Calculated properties

Ca2Ni4InAs3 in P-4m2 / DFT-r2SCAN / absorption cross section per particle volume (C_abs/V) for a small sphere immersed in water, 400 to 700 nm: 26 μm²/μm³ / absorption cross section per particle volume (C_abs/V) for a small sphere immersed in water, 700 to 1350 nm: 7.8 μm²/μm³
AlF6InSr in P312 / DFT-r2SCAN / first-neighbor distance r(Al–F): 1.82 Å / first-neighbor distance r(Sr–F): 2.41 Å / first-neighbor distance r(In–F): 2.78 Å
SiH3I in Pmn21, at 4.5 GPa / r2SCAN+D3(BJ) / lowest optical-branch frequency at the BZ center (negative for an imaginary mode): 62.38 1/cm
AlBa2NbO6 in Fm-3m, (111) biaxial strain, ε = +2% / SevenNet-l3i5+D3(BJ) (machine-learned potential) / E(ε) − E(0): 11.29 meV atom⁻¹ / ⟨σ_∥⟩ (tension positive): 6.788 GPa
Sc2ZnZr in P4/mmm / DFT-r2SCAN / L* value: 77 / a* coordinate in CIELAB color space: -1 / yellowness (b*): 2 / metric chroma C*_ab: 2
argutite (GeO2), under uniaxial strain of +2% in the [110] direction, other dimensions fixed / rigid-ion Morse (force field) / E(ε) − E(0): 5.503 meV atom⁻¹ / uniaxial stress σ (positive in tension): 9.050 GPa
Ag5AuMg6 in Cmmm / DFT-r2SCAN / L* value: 91 / a* coordinate in CIELAB color space: -4 / yellowness (b*): -4 / metric chroma C*_ab: 5
Sr2Co2Si2C in C2/m / DFT-r2SCAN / principal EFG component V_zz at the Sr site: 2.30 ×10²¹ V/m² / asymmetry parameter of the electric field gradient at Sr: 0.02 / magnitude of the Sr quadrupole coupling constant: 16.9 MHz / highest Sr NQR frequency: 2.82 MHz / principal EFG component V_zz at the Co site: 2.99 ×10²¹ V/m² / asymmetry parameter of the electric field gradient at Co: 0.78
Tl3Pu3HfS8 in R-3m / r2SCAN+rVV10 / principal EFG component V_zz at the Tl site: -7.62 ×10²¹ V/m² / asymmetry parameter of the electric field gradient at Tl: 0.19 / principal EFG component V_zz at the Hf site: 1.60 ×10²¹ V/m² / asymmetry parameter of the electric field gradient at Hf: 0.00 / magnitude of the Hf quadrupole coupling constant: 130 MHz / highest Hf NQR frequency: 27.9 MHz
Al2NiRh in P4/mmm / DFT-r2SCAN / theoretical band gap: 0.00 eV
Y3MgAl8 in P3m1 / DFT-r2SCAN / average Y Bader charge: 1.38 e / average Mg Bader charge: 1.51 e / average Al Bader charge: -0.71 e
Pnma Sr3GeO(100) on F-43m NbFeSb(110) / r2SCAN+rVV10 / W_sep: 1.43 J m-2 / shortest interfacial contact distance: 2.34 Å / interfacial dipole: -2.13 eV